Simulation summary

WCrB₄ [No. 191] | DFT-LDA (remark: other calculations of this phase find no net moment) | total spin moment per formula unit 0.91 μB
MoAu₄Te₄ [No. 147] | r2SCAN+rVV10 | total spin moment per formula unit 0.00 μB
Al₄Pt₅PdCe₂ [No. 65] | r²SCAN (remark: another spin order may be lower) | total spin moment per formula unit 2.19 μB
Zr₂₅O₃₀SeS₁₉ [No. 5] | HSE | total spin moment per formula unit 0.00 μB